DFT results

[r2SCAN] CsAg2ScP2O8 (space group P-3m1, no. 164) (remark: doubtful): hole mass (harmonic mean over directions) = 4.187 m_e
[TM] PtPd (space group I41/amd, no. 141): density of states within about 0.2 eV of the Fermi level = 1.914 states/eV per atom, mean Fermi velocity = 2.841 10⁵ m/s
[PBEsol] SrMgCr2O8 (space group I-4m2, no. 119): mean electron mass = 1.43 m_e
[r2SCAN+SOC] Y2HfP3 (space group P-3m1, no. 164): volume = 20.9 Å³/atom
[r2SCAN] Cs2KAg3C6 (space group C2/m, no. 12): density = 3.417 g/cm³, mean distance to the nearest neighbour = 1.940 Å, lattice constant a = 12.38 Å, lattice constant b = 6.591 Å, lattice constant c = 8.416 Å, β of the conventional cell = 97.44 °
[r2SCAN] Ba2CuSe3 (space group P21/c), no spin: density = 5.34 g/cm³, cohesive energy = 4.19 eV/atom
[r2SCAN+rVV10] AgSbS (space group Pnma, no. 62) (remark: may be too low, without LO-TO splitting): highest phonon frequency = 350 cm-1
[r2SCAN] La2Ru3Si (space group R-3m, no. 166), Ru-99 Moessbauer spectrometry: isomer shift against Ru metal (Ru) = -0.21 mm/s, quadrupole coupling (Ru) = -0.81 mm/s, field gradient Vzz (Ru) = -10.4 ×10²¹ V/m², field gradient's asymmetry (Ru) = 0.77
[PBEsol+DMFT] Pd15AgSn4 (space group P4/mmm, no. 123): largest lasting moment of a d shell in the paramagnet = 0.046 μB, largest instantaneous moment of a d shell = 0.673 μB, mass enhancement of the quasiparticles = 1.042
[r2SCAN] LiNbO3-type ZnGeO3, at 600 K: lattice thermal conductivity = 5.1 W/(m K), isotopically pure lattice thermal conductivity = 5.1 W/(m K), lattice thermal conductivity in 100 nm grains = 3.9 W/(m K), lattice thermal diffusivity = 1.3 mm²/s, isochoric heat capacity = 4.02 MJ/(m³ K), heat capacity weighted anharmonic linewidth percent of frequency = 5.0
[r2SCAN] TiW3 (space group R-3m), (01-15) surface: work function = 4.37 eV
[OFR2] NiZn (space group Pm-3m), on the lattice of NiNb: density of states within about 0.2 eV of the Fermi level = 0.693 states/eV per atom, mean Fermi velocity = 4.242 10⁵ m/s, largest spin moment on one atom = 0.001 μB
[r2SCAN] Y3RhAu2In3 (space group P-62m, no. 189): electrons per atom (filled shells, In 5s) = 1.1, band centre from the Fermi level (filled shells, In 5s) = -5.88 eV, electrons per atom (filled shells, In 5p) = 2.3, band centre from the Fermi level (filled shells, In 5p) = -2.50 eV
[r2SCAN] Pd6AuZn5 (space group Immm, no. 71): unscreened plasma energy of free electrons = 6.24 eV, least unscreened plasma energy over polarisations = 5.31 eV, plasmonic quality −ε1/ε2 at 633 nm = 0.47, sunlight absorbed by an opaque piece = 34 %, daylight through a 10 nm film = 33 %, width of hyperbolic range = 0.00 eV
[LDA] Ga4CO4 (space group Cmc21, no. 36) (remark: doubtful): hole mass (harmonic mean over directions) = 0.782 m_e
[r2SCAN] Y2NiRuAl (space group Imm2, no. 44): elastic constant (C44) = 15.1 GPa, elastic constant (C55) = 52.3 GPa, elastic constant (C66) = 32.9 GPa
[r2SCAN+rVV10] cubic NaCl(110) on top of tetragonal SnO2(110): work of separation = 0.737 J/m², shortest distance across = 2.39 Å, interface dipole = -1.25 eV
[r2SCAN] Ti2ReIr (space group P4/mmm, no. 123): density = 13.28 g/cm³, energy above competing phases = 23 meV/atom, cohesive energy = 6.83 eV/atom, states at Fermi level = 0.26 per eV per atom
[r2SCAN] V12RuGa3 (space group Pmmm, no. 47): net moment = 0.00 μB/atom
[r2SCAN] amorphous HfO2 with an AlHf overlayer (remark: a learned potential made the glass; this method failed a lab check: effective work function on HfO₂): effective work function = 3.559 eV
[Hartree-Fock] AgNaCdSiS4 (space group I-4): shear modulus (Hill average) = 16.88 GPa, Young's modulus (Hill average) = 44.73 GPa, elastic constant C11 = 60.86 GPa, elastic constant C12 = 39.68 GPa, elastic constant C13 = 30.11 GPa
[r2SCAN] Ti4Nb3In (space group P4/mmm, no. 123): mean Bader basin volume (Ti) = 12.7 Å³, mean Bader basin volume (Nb) = 22.5 Å³, mean Bader basin volume (In) = 24.6 Å³
[r2SCAN with HSE06 band edges] wurtzite-stannite Cu2CdSiSe4, Cr substitutional on Cu (Cr_Cu): zero phonon line (hole capture at charge 0) = 0.81 eV, relaxation energy (hole capture at charge 0) = 0.11 eV, emission peak if radiative (hole capture at charge 0) = 0.70 eV, emission width at 300 K (hole capture at charge 0) = 0.18 eV
[r2SCAN+U] Cs2Cu2IrO6 (space group R-3m, no. 166): plasma frequency = 2.01 eV, rms Fermi velocity = 2.75 ×10⁵ m/s, resistivity times mean free path = 36.2 ×10⁻¹⁶ Ω m², lowest plasma frequency = 0.51 eV, highest plasma frequency = 2.43 eV, resistivity times mean free path along best axis = 25.0 ×10⁻¹⁶ Ω m²
[HSE06] NiSi(212)/Si(001) contact with B dopant atoms on interfacial Si sites, 1.69×10¹⁴ per cm² (remark: an idealized interface; the same calculation in r2SCAN failed its lab check): electron barrier = 0.95 eV, hole barrier = 0.20 eV
[r2SCAN+rVV10] YPaSe4 (space group C2/m, no. 12) (remark: without LO-TO splitting): top optical phonon = 219 cm-1
[r2SCAN] cubic Laves phase CePt2: absorption of a small sphere in water (400 to 700 nm) = 12 μm²/μm³, absorption of a small sphere in water (700 to 1350 nm) = 3.8 μm²/μm³
[r2SCAN] NaTmGeO4 (space group Pnma), at 600 K: lattice thermal conductivity = 2.7 W/(m K), isotopically pure lattice thermal conductivity = 2.7 W/(m K), lattice thermal conductivity in 100 nm grains = 2.1 W/(m K), lattice thermal diffusivity = 0.92 mm²/s, isochoric heat capacity = 2.87 MJ/(m³ K), heat capacity weighted anharmonic linewidth percent of frequency = 4.5
[r2SCAN] GdPt2In5Sn2 (space group I4/mmm, no. 139): shear modulus = 35 GPa, Young's modulus = 93 GPa
[r2SCAN+U] Mn5O8 (space group C2/m, no. 12), at 600 K: cubic forces at classical thermal displacements percent of harmonic = 19, four phonon percent of heat carrying phonons scattering = 10, tunnelling percent of conductivity = 8
[r2SCAN] ZrCuSiP (space group P4/nmm, no. 129): elastic constant (C11) = 290 GPa, elastic constant (C12) = 81.7 GPa, elastic constant (C13) = 89.3 GPa, elastic constant (C33) = 221 GPa, elastic constant (C44) = 95.3 GPa, elastic constant (C66) = 117 GPa
[r2SCAN+rVV10, with independent particles] GdNiSi3 (space group Cmmm, no. 65): film's extinction coefficient k at 193 nm = 2.54, film's refractive index n at 193 nm = 1.68